Calculated properties

Within DFT-r2SCAN, BaSn3O4 (P-62c) (temp. 300 K) is found to have a phonon frequency below which 50% of the heat is carried of 35 cm-1 and a phonon frequency below which 90% of the heat is carried of 118 cm-1.
Cl on O's site in BaSO4 (Pnma) (site 4c at 0.19 0.25 0.55, in the growth that favours it most) was studied in r2SCAN with HSE06 band edges, where its defect formation energy at the valence band maximum (q = 0) equals 2.11 eV and its defect formation energy at the valence band maximum (q = -1) equals 5.87 eV.
La3Au3Bi4 (I-43d) was studied in r2SCAN+rVV10 shifted to the HSE06 gap, where its static refractive index n(0) equals 5.08, its optical permittivity ε_opt equals 25.8, its refractive index at a wavelength of 589 nm equals 4.48, its direct-transition absorption onset at α = 1 × 10⁴ cm⁻¹ equals 1.07 eV, its calculated absorption onset relative to the band gap equals 0.30 eV and its direct-transition absorption onset at α = 10 × 10⁴ cm⁻¹ equals 1.16 eV.
the (110) BaAg2Zn3 surface (Cmcm) was studied in DFT-r2SCAN, where its surface energy γ equals 0.72 J/m².
HfPdCuIn (F-43m) was studied in MS1, where its V/N equals 16.6 Å3/atom.
AuIn5Te8 (P-42m) was studied in r2SCAN+rVV10, where its electron effective mass for density of states calculations equals 0.10 m0, its CB effective density of states at room temperature equals 8.5e+17 cm^-3, its spacing of the two lowest CBs equals 0.24 eV, its hole effective mass equals 0.71 m0, its m_h* (DOS) equals 2.9 m0 and its N_v at room temperature equals 1.2e+20 cm^-3.
Within DFT-r2SCAN, LaYAg2 (P4/mmm) is found to have an elastic shear modulus of 21.3 GPa, a Young's modulus of elasticity of 57.3 GPa, a Poisson's ratio σ of 0.35, a crystal density of 7.18 g/cc, a B of 62.5 GPa and a universal elastic anisotropy index of 0.51.
Within DFT-PBEsol, Hf2Ga3 (Cmcm) ([010] axis strained uniaxially by -0.75%) (remark: doubtful) is found to have an E_strain of 0.617 meV per atom.
Within r2SCAN+rVV10, La4SnAs2Se (P2/m) is found to have an elastic shear modulus of 36.5 GPa, a Young's modulus of elasticity of 92.2 GPa, a Poisson's ratio σ of 0.26, a crystal density of 6.13 g/cc, a B of 64.7 GPa and a universal elastic anisotropy index of 1.4.
ErFe2Al (Pmma) was studied in DFT-r2SCAN, where its crystal density equals 7.53 g/cc, its E_compound − E_competing phases equals -2 meV per atom and its D(E_F) equals 0.48 per eV per atom.
MnHf8Te6 (Pmmn) was studied in r2SCAN+rVV10, where its magnetization M equals 0.00 μB per atom.
Within r2SCAN+rVV10, Ce(111) on PtCoO2(11−20) (delafossite structure) (remark: this method failed its lab check) is found to have a separation work of 4.50 J/m², a work of adhesion W_ad (at most 2γ_metal) of 2.87 J/m² and a contact angle θ of 0 degrees.
a film of LiBr (110) [Fm-3m] on BaSiN2 (010) [Cmce], fit 2 was studied in r2SCAN+rVV10, where its ideal work of separation (W_sep) equals 0.520 J/m², its shortest film–substrate distance equals 2.24 angstrom and its interface dipole potential step ΔV equals 2.63 eV.
UO2 (Fm-3m) was studied in revPBE+D3, where its bulk modulus B equals 204 GPa. Experiment gives it a bulk modulus of 209 GPa (uraninite, 298 K, adiabatic).
Ag2AuGeTe4 (I-42m) was studied in r2SCAN+rVV10, where its bulk modulus B equals 53 GPa.
Within HSE06+D3, Sb8Se9S3 (P-1) is found to have a V/N of 25.1 Å3/atom.
Ag3InAl (P21/c) was studied in DFT-r2SCAN, where its D(E_F) equals 0.29 per eV per atom.
the (010) Sn5HgSe6 surface (C2/m) (film thickness 12.5 Å) was studied in DFT-PBEsol, where its surface energy γ equals 0.33 J/m².
Within DFT-PBEsol, CaTiO3 (P4mm) (remark: doubtful) is found to have a hole effective mass (harmonic mean over directions) of 1.373 m0.
NdPtSn (Pnma) was studied in DFT-r2SCAN, where its Re ε_r at 633 nm wavelength equals 0.18 and its imaginary relative permittivity (2nk) at 633 nm equals 12.
Within r2SCAN+U, Li6CoO4 (P4_2/nmc) (temp. 300 K) is found to have a size of cubic forces relative to harmonic forces in per cent for classical thermal motion of 20, a 4ph percentage of the scattering rate of heat-carrying modes of 7 and a percentage of κ_lat carried by phonon coherences of 12.
Hf2Zr2O (P4/mmm) was studied in DFT-r2SCAN, where its magnetization M equals 0.00 μB per atom.
Substitutional F on the Te site in CuHg2AlTe4 (Pmn2_1) (under growth conditions most conducive to the defect, on the 2a site at (0, 0.14, 0.65)) was studied in r2SCAN+rVV10 with HSE06 band edges, where its defect formation energy at the valence band maximum (q = +1) equals 1.39 eV, its defect formation energy at the valence band maximum (q = -1) equals 2.17 eV, its defect formation energy at the valence band maximum (q = -2) equals 3.41 eV and its defect formation energy at the valence band maximum (q = -3) equals 4.59 eV.
Within r2SCAN+D3(BJ), Y4Sb2S3 (P-3m1) is found to have a lowest ω_opt(Γ) (< 0 if imaginary) of 37.18 cm-1.